formula & symmetry & system & functional & remark & result \\
\hline
PbYbF6 & C2/m & - & DFT-HSE06 & - & calculated bandgap energy 2.37 eV \\
PtRh₃Si₄Y₂ & P4̄m2 & - & DFT-r2SCAN & - & volume 16.5 Å^3/atom \\
Hf5ZrCo4 & P4/mmm & (110) surface, 8.9 Å film & DFT-r2SCAN & - & surface energy σ 2.04 J/m2 \\
ZrPd7As2 & Fmmm & Pt substituting for Pd (12-fold site), 1 in 21 & PBEsol+DMFT & - & long-time d-shell moment in the paramagnet (maximum over sites) 0.036 μ_B; largest instantaneous d-shell magnetic moment 0.761 μ_B \\
Ca3Ti2O7 & Cmc21 & Ca vacancy, site 8b at 0.19 0.24 0.08 & DFT-HSE06 & - & (4+/3+) level relative to the valence band maximum 0.35 eV; (4+/3+) level's depth below the conduction band minimum 3.71 eV; (3+/2+) level relative to the valence band maximum 0.86 eV; (3+/2+) level's depth below the conduction band minimum 3.20 eV; (2+/+) level relative to the valence band maximum 1.25 eV; (2+/+) level's depth below the conduction band minimum 2.81 eV \\
As₂BaPt₂ & I4/mmm & neutral As vacancy (VAs) (4-fold site), 30-atom cell, from the pure elements & DFT-HSE06 & doubtful: it includes the strain energy of another functional's geometry & E_form 1.33 eV \\
Al₈SrY₃ & R3m & - & DFT-r2SCAN & - & wavelength of the reflectance dip 400 nm; R at the reflectance dip 50 % \\
Fe₂O₃Se₂Sm₂ & I4/mmm & - & DFT-HSE06 & 4f levels left out & calculated E_g (direct) 2.97 eV \\
Au₃In₂Sn₂ & C2/m & - & DFT-r2SCAN & - & zz component of the In electric-field-gradient tensor in its principal axis system -6.65 ×10²¹ V/m²; quadrupole asymmetry parameter for indium 0.65; magnitude of e²qQ/h at the In site 124 MHz; frequency of the uppermost In NQR line 20.0 MHz; zz component of the Sn electric-field-gradient tensor in its principal axis system 12.2 ×10²¹ V/m²; quadrupole asymmetry parameter for tin 0.09 \\
Nb₂GaC (niobium gallium carbide) & R3̄m & - & DFT-HSE06 & - & θ_D from the mean sound velocity 433.8 K \\
Hf3RuIr2 & Cmmm & - & DFT-r2SCAN & - & cohesive energy including spin-orbit coupling 7.07 eV atom⁻¹ \\
wurtz-stannite Cu₂MgS₄Si & - & S vacancy (VS), site 2a at 0 0.36 0.89 & r²SCAN with HSE06 band edges & further charges may be stable & 300 K emission peak width (FWHM) for capture of a CBM electron by the +2 charge state 0.36 eV \\